Computed values

Formula  Symmetry  Case  Functional  Result
monoclinic PbO$_{2}$ (lead(IV) oxide)  C2/m  for T = 600 K  r²SCAN  median velocity of phonons carrying heat along the worst-conducting direction 1.2 km s⁻¹; median τ$_{ph}$ (heat carriers, lowest-κ direction) 8.6 ps
triclinic C$_{12}$H$_{10}$N$_{10}$Zn  P$\bar{1}$  -  r2SCAN+rVV10 shifted to the HSE06 gap  real part of the refractive index at 589 nm with the electric field 23° off the a axis 1.60; refractive index at 32° from [001] at a wavelength of 589 nm 1.95; index of refraction at 589 nm along a principal axis tilted 19° from b 2.03